{"compound": "PbSiC₂", "space_group": "P3m1, trigonal", "method": "DFT (PBE)", "unit-cell volume [Å³]": 57.31, "number of atoms in the cell": 4}
{"compound": "Y2C", "space_group": "P-3m1", "method": "AM05", "unit-cell volume [Å³]": 67.57, "number of atoms in the cell": 3, "volume per atom [Å³]": 22.52}
{"compound": "HfTeSe₂S₂", "space_group": "P1̄, triclinic", "method": "r2SCAN+D3(BJ)", "unit-cell volume (Z = 2) [Å³]": 302.4, "volume per atom [Å³]": 25.20}
{"compound": "W₂MoO₉", "space_group": "P4/mmm, tetragonal", "method": "RPBE", "unit-cell volume [Å³]": 170.0, "number of atoms in the cell": 12}
{"compound": "Rb₂CuI₃", "space_group": "Pnma, orthorhombic", "method": "HSEsol", "unit-cell volume [Å³]": 927.6, "number of atoms in the cell": 24}
{"compound": "calcite CaCO₃", "space_group": "R3̄c, rhombohedral", "method": "r2SCAN meta-GGA", "unit-cell volume (hexagonal axes, 30 atoms) [Å³]": 367.8}
{"compound": "InMo₃Tc₃Se₈", "space_group": "R3, rhombohedral", "method": "r2SCAN+rVV10", "unit-cell volume (hexagonal axes, Z = 3) [Å³]": 937.8}
{"compound": "Ca2Al4SeS7", "space_group": "Pm", "method": "r2SCAN meta-GGA", "unit-cell volume [Å³]": 314.5, "number of atoms in the cell": 14, "volume per atom [Å³]": 22.47}